Computed values

La on Sr's site in SrTe2F10 (C2/c) was studied in DD-RSH-CAM, where its charge-state transition level (-/+) referenced to the VBM equals 6.10 eV and its charge-state transition level (-/+) under the CBM equals 2.96 eV.
O incorporated on the P sublattice in cubic Mg<sub>3</sub>P<sub>2</sub> (24d: 0.27, 0, 0.25) was studied in DD-RSH-CAM, where its charge-state transition level (0/+) referenced to the VBM equals 2.07 eV, its charge-state transition level (0/+) under the CBM equals 0.51 eV, its charge-state transition level (-/0) referenced to the VBM equals 2.27 eV and its charge-state transition level (-/0) under the CBM equals 0.31 eV.
A Si vacancy defect in orthorhombic CdSiAsP (No. 24) was studied in hybrid DFT (HSE06) (remark: further charges may be stable), where its charge-state transition level (0/2+) referenced to the VBM equals 0.50 eV, its charge-state transition level (0/2+) under the CBM equals 1.35 eV, its charge-state transition level (3-/0) referenced to the VBM equals 1.48 eV, its charge-state transition level (3-/0) under the CBM equals 0.37 eV, its charge-state transition level (4-/3-) referenced to the VBM equals 1.67 eV and its charge-state transition level (4-/3-) under the CBM equals 0.18 eV.
Antisite Ag on the Sc sublattice in delafossite AgScO<sub>2</sub> was studied in r2SCAN with HSE06 band edges, where its charge-state transition level (-/0) referenced to the VBM equals 1.32 eV and its charge-state transition level (-/0) under the CBM equals 2.19 eV.